Computed values

Within r²SCAN+rVV10, Sb₂TeY₃ (Immm) is found to have an energy above hull of 0.0 meV/atom, a cohesive energy of 5.03 eV/atom, a states at Fermi level of 0.30 per eV per atom, an unenhanced Sommerfeld coefficient of 4.26 mJ/(mol K²), a density of 6.01 g/cm³ and a formation energy with spin-orbit coupling of -1.504 eV/atom. Within PBEsol+DMFT, MnNiSi₄ (P4/mmm) is found to have an electronic heat capacity coefficient γ of 9.216 mJ/(mol K²). Fe₂NbSc (P4/mmm) was studied in r2SCAN, where its energy above hull equals 160 meV/atom, its cohesive energy equals 4.91 eV/atom, its states at Fermi level equals 0.32 per eV per atom, its unenhanced Sommerfeld coefficient equals 3.00 mJ/(mol K²) and its density equals 6.95 g/cm³. MoNb₄Zr₄ (I4/mmm) was studied in PBEsol+DMFT, where its electronic heat capacity coefficient γ equals 32.940 mJ/(mol K²). Within r2SCAN, ABW-type LiZnPO₄·H₂O is found to have a vibrational entropy (50 K) of 14 J/(mol K), a vibrational entropy (100 K) of 46 J/(mol K), a vibrational entropy (200 K) of 108 J/(mol K), a vibrational entropy (298 K) of 163 J/(mol K), a vibrational entropy (600 K) of 288 J/(mol K) and a vibrational entropy (1000 K) of 396 J/(mol K). Dy₉O₅Sb₅ (P4/n) was studied in r2SCAN (remark: 4f levels left out), where its energy above hull equals 0.0 meV/atom, its states at Fermi level equals 0.23 per eV per atom, its unenhanced Sommerfeld coefficient equals 10.3 mJ/(mol K²), its density equals 8.38 g/cm³ and its formation energy with spin-orbit coupling equals -2.462 eV/atom. Within r²SCAN+rVV10, CePaSe4 (P4/mmm) is found to have an energy above hull of 40 meV/atom, a cohesive energy of 5.44 eV/atom, a states at Fermi level of 0.41 per eV per atom, an unenhanced Sommerfeld coefficient of 5.76 mJ/(mol K²), a density of 7.07 g/cm³ and a formation energy with spin-orbit coupling of -1.778 eV/atom. NaMnAs (P4/nmm) was studied in r2SCAN, where its isochoric heat capacity (50 K) equals 21.3 J/(mol K), its isochoric heat capacity (100 K) equals 49.8 J/(mol K), its isochoric heat capacity (200 K) equals 66.9 J/(mol K), its isochoric heat capacity (298 K) equals 71.1 J/(mol K), its isochoric heat capacity (600 K) equals 73.8 J/(mol K) and its isochoric heat capacity (1000 K) equals 74.4 J/(mol K).